First-principles data

formula	symmetry	functional	remark	magnetic moment per formula unit [μB]
MgAgAs-type ErNiSb	-	HSE12s	other calculations of this phase find no net moment	3.00
Ti4Pd2Pt3	C2/m	r2SCAN	-	0.00